compound  space group  method  result
ZrPbO4  P21, #4  r²SCAN  magnetic moment per formula unit 0.00 μB
GaNi6Si  P4/mmm, #123  r²SCAN  total magnetic moment 1.29 μB per formula unit